Formula  Symmetry  Functional  Result
Pa2Tl3NaS6  #12  r²SCAN+rVV10  mean Bader basin volume V_Bader of Na 9.2 Å3; mean Bader basin volume V_Bader of Tl 29.7 Å3; mean Bader basin volume V_Bader of Pa 20.1 Å3; mean Bader basin volume V_Bader of S 29.4 Å3
Pt3Co  #187  r2SCAN meta-GGA  mean Bader basin volume V_Bader of Co 10.3 Å3; mean Bader basin volume V_Bader of Pt 15.9 Å3
NiNb2B2  #65  r2SCAN meta-GGA  mean Bader basin volume V_Bader of Nb 12.5 Å3; mean Bader basin volume V_Bader of Ni 13.6 Å3; mean Bader basin volume V_Bader of B 8.9 Å3
GaPd2Ca  #166  r2SCAN meta-GGA  mean Bader basin volume V_Bader of Ca 14.2 Å3; mean Bader basin volume V_Bader of Pd 23.8 Å3; mean Bader basin volume V_Bader of Ga 17.7 Å3
NpYAs2  #123  r2SCAN meta-GGA  mean Bader basin volume V_Bader of Y 16.0 Å3; mean Bader basin volume V_Bader of Np 22.0 Å3; mean Bader basin volume V_Bader of As 32.1 Å3
KSc(C2O4)2·2H2O  #180  r²SCAN+rVV10  mean Bader basin volume V_Bader of K 20.3 Å3; mean Bader basin volume V_Bader of Sc 8.4 Å3; mean Bader basin volume V_Bader of H 2.1 Å3; mean Bader basin volume V_Bader of C 5.1 Å3; mean Bader basin volume V_Bader of O 16.5 Å3
AgCs3Te2O8  #164  r2SCAN meta-GGA  mean Bader basin volume V_Bader of Cs 34.0 Å3; mean Bader basin volume V_Bader of Ag 19.3 Å3; mean Bader basin volume V_Bader of Te 13.0 Å3; mean Bader basin volume V_Bader of O 18.2 Å3
C5H4Br13Cu5N  #2  r²SCAN+rVV10  mean Bader basin volume V_Bader of N 13.7 Å3; mean Bader basin volume V_Bader of H 5.1 Å3; mean Bader basin volume V_Bader of Cu 12.4 Å3; mean Bader basin volume V_Bader of C 9.8 Å3; mean Bader basin volume V_Bader of Br 33.5 Å3
PtZr2Ge2  #127  r2SCAN meta-GGA  mean Bader basin volume V_Bader of Zr 14.7 Å3; mean Bader basin volume V_Bader of Pt 23.6 Å3; mean Bader basin volume V_Bader of Ge 17.9 Å3
Ga3MoTi2  #65  r2SCAN meta-GGA  mean Bader basin volume V_Bader of Ti 11.2 Å3; mean Bader basin volume V_Bader of Mo 18.1 Å3; mean Bader basin volume V_Bader of Ga 17.3 Å3
Cu4NiSc  #216  r2SCAN meta-GGA  mean Bader basin volume V_Bader of Sc 10.4 Å3; mean Bader basin volume V_Bader of Ni 15.1 Å3; mean Bader basin volume V_Bader of Cu 13.0 Å3
AlAg5Y6  #65  r2SCAN meta-GGA  mean Bader basin volume V_Bader of Y 17.3 Å3; mean Bader basin volume V_Bader of Ag 30.4 Å3; mean Bader basin volume V_Bader of Al 30.6 Å3
Al12GaZn6  #148  r2SCAN meta-GGA  mean Bader basin volume V_Bader of Zn 16.8 Å3; mean Bader basin volume V_Bader of Ga 19.8 Å3; mean Bader basin volume V_Bader of Al 14.7 Å3
γ0-ZnLi2SiO4  -  r2SCAN meta-GGA  mean Bader basin volume V_Bader of Li 3.0 Å3; mean Bader basin volume V_Bader of Zn 10.6 Å3; mean Bader basin volume V_Bader of Si 2.8 Å3; mean Bader basin volume V_Bader of O 15.9 Å3
Y11Mg9Ag4  Cmmm  r2SCAN meta-GGA  mean Bader basin volume V_Bader of Y 21.8 Å3; mean Bader basin volume V_Bader of Mg 25.9 Å3; mean Bader basin volume V_Bader of Ag 39.9 Å3
UAc6O12  #148  r2SCAN meta-GGA  mean Bader basin volume V_Bader of Ac 22.6 Å3; mean Bader basin volume V_Bader of U 14.9 Å3; mean Bader basin volume V_Bader of O 16.5 Å3
LaCaPS  #160  r²SCAN+rVV10  mean Bader basin volume V_Bader of Ca 14.0 Å3; mean Bader basin volume V_Bader of La 21.7 Å3; mean Bader basin volume V_Bader of P 34.4 Å3; mean Bader basin volume V_Bader of S 32.6 Å3
FeGeB2O6  #2  r²SCAN+U  mean Bader basin volume V_Bader of Fe 9.5 Å3; mean Bader basin volume V_Bader of Ge 6.0 Å3; mean Bader basin volume V_Bader of B 1.4 Å3; mean Bader basin volume V_Bader of O 11.9 Å3
AlGa4Mg5  #123  r2SCAN meta-GGA  mean Bader basin volume V_Bader of Mg 6.7 Å3; mean Bader basin volume V_Bader of Ga 29.9 Å3; mean Bader basin volume V_Bader of Al 31.4 Å3
C22H24N2O6S  #1  r²SCAN+rVV10  mean Bader basin volume V_Bader of C 9.8 Å3; mean Bader basin volume V_Bader of H 6.6 Å3; mean Bader basin volume V_Bader of O 17.2 Å3; mean Bader basin volume V_Bader of N 9.1 Å3; mean Bader basin volume V_Bader of S 5.5 Å3
HfCs4S4  #121  r²SCAN+rVV10  mean Bader basin volume V_Bader of Cs 39.7 Å3; mean Bader basin volume V_Bader of Hf 13.9 Å3; mean Bader basin volume V_Bader of S 40.8 Å3
Th2MgRuTl  P21/m  r2SCAN meta-GGA  mean Bader basin volume V_Bader of Th 27.2 Å3; mean Bader basin volume V_Bader of Mg 8.6 Å3; mean Bader basin volume V_Bader of Ru 27.3 Å3; mean Bader basin volume V_Bader of Tl 41.9 Å3
InPt3Pd  #62  r2SCAN meta-GGA  mean Bader basin volume V_Bader of Pd 14.8 Å3; mean Bader basin volume V_Bader of Pt 17.3 Å3; mean Bader basin volume V_Bader of In 12.9 Å3
In2Mg2Te5  #164  r²SCAN+rVV10  mean Bader basin volume V_Bader of Mg 6.8 Å3; mean Bader basin volume V_Bader of In 24.5 Å3; mean Bader basin volume V_Bader of Te 45.6 Å3